compound	symmetry	theory	ΔE_f [eV/atom]
BaBiCuS3 (barium bismuth copper sulfide)	Cmcm, No. 63	MACE-MPA-0 (machine-learned potential)	-0.93